| formula | symmetry | case | method | remark | result |
|---|---|---|---|---|---|
| HgCdS2 | P-4m2 | - | r2SCAN + spin-orbit coupling | - | r2SCAN-calculated gap including spin-orbit effects 0.63 eV |
| K3Bi2(PO4)3 | C2/c | - | r2SCAN | - | stiffness matrix element C$_{44}$ 27.5 GPa; stiffness matrix element C$_{55}$ 48.3 GPa; stiffness matrix element C$_{66}$ 24.7 GPa; stiffness matrix element C$_{15}$ 23.6 GPa; stiffness matrix element C$_{25}$ 12.2 GPa; stiffness matrix element C$_{35}$ 8.2 GPa |
| Fe$_3$Ir$_4$Co | I4/mmm, #139 | - | PBEsol | - | largest on-site spin moment 2.130 μB |
| Gd$_3$BiO$_3$ (100) with a LaCuOS (102) overlayer | - | - | r2SCAN+rVV10 with HSE06 band edges | 4f levels left out | valence band offset (LaCuOS relative to Gd$_3$BiO$_3$) -2.66 eV; conduction band offset (LaCuOS relative to Gd$_3$BiO$_3$) -0.424 eV |
| Ba2AgZn3Sb4 | P-4m2 | - | r2SCAN+rVV10 | - | perceptual lightness L* 73; a* (CIELAB colour) -2; CIELAB yellow-blue coordinate b* -6; CIELAB chroma C* 6 |
| AlRu$_2$W | Fm$\bar{3}$m, #225 | neutral ruthenium-on-aluminum antisite, cell size N$_{atoms}$ = 32 | PBEsol | - | density of states within about 0.4 eV of the Fermi energy 0.793 states/eV per atom |
| W$_5$V$_2$ | C2/m, #12 | - | r2SCAN | - | atomic volume 15.1 Å^3/atom |
| ZrTi2Co9 | R-3m | - | r2SCAN | - | zirconium 4d density of states at the Fermi energy per eV per zirconium atom 0.74; titanium 3d density of states at the Fermi energy per eV per titanium atom 0.88; cobalt 3d density of states at the Fermi energy per eV per cobalt atom 0.97 |